First-principles data

WC gives Pt2In3 intermetallic (space group P-3m1, trigonal) a conventional cell volume of 99.30 Å³ and a number of formula units Z of 1.
optB88-vdW predicts that ScSbSe2Te (space group R3m, rhombohedral) has a volume of the unit cell (hexagonal axes) of 425.8 Å³, a number of formula units Z of 3 and a volume per atom of 28.38 Å³.
r2SCAN+rVV10 gives LaHTe (space group P-6m2) a conventional cell volume of 68.34 Å³ and a number of formula units Z of 1.
MACE-MPA-0 (machine-learned potential) predicts that Na2Sc2Ti3SnO12 (space group R3, rhombohedral) has a unit-cell volume (hexagonal axes) of 692.1 Å³ and a number of formula units Z of 3.
HSE06 gives NiAs-type BaO (space group P63/mmc) a cell volume (4 atoms) of 81.76 Å³.
r2SCAN+D3(BJ) predicts that Y4O4IBr3 (space group Cm, monoclinic) has a unit-cell volume of 520.3 Å³ and a number of atoms in the cell of 24.
r²SCAN gives ZrTa2Ga2 intermetallic (space group P4/mbm, tetragonal) a volume of the conventional unit cell (10 atoms) of 174.3 Å³ and a volume per atom of 17.43 Å³.
PBEsol predicts that Sr2B2S5 (space group P1, triclinic) has a unit cell volume of 222.2 Å³ and a number of atoms in the cell of 9.
r2SCAN+rVV10 gives BaHAt (space group P-6m2) a cell volume V (3 atoms) of 92.04 Å³.
MACE-MPA-0 (machine-learned potential) gives Hg2Zn3S2Te3 (space group R3m, rhombohedral) a cell volume V (hexagonal axes) of 859.5 Å³, a number of formula units Z of 3 and a volume per atom of 28.65 Å³.
MACE-MPA-0 (machine-learned potential) gives the silver palladium germanide Ag4Pd4Ge (space group I4/mmm, tetragonal) a unit-cell volume of 296.1 Å³ and a number of atoms in the cell of 18.
HSE06 predicts that YScCTe (space group P-3m1, trigonal) has a volume of the conventional unit cell of 161.0 Å³, a number of atoms in the cell of 8 and a volume per atom of 20.13 Å³.